Compound; Space group; Method; Conventional cell volume (16 atoms) [Å³]
Au2ZnSiO4; I-4; r²SCAN; 210.3